| formula | symmetry | theory | remark | alloy formation enthalpy from the I4̄m2 parent compounds Mn₂CoNi and Fe₂CoNi [meV per atom] | Poisson's ratio (Hill) | polycrystalline longitudinal elastic wave velocity v_l [km s⁻¹] | transverse acoustic velocity v_T in polycrystalline form [km s⁻¹] | Debye temperature (elastic) [K] |
|---|---|---|---|---|---|---|---|---|
| MnFe₃Co₂Ni₂ | C222 | DFT (PBEsol) | doubtful | 21.39 | 0.280 | 5.823 | 3.217 | 485.6 |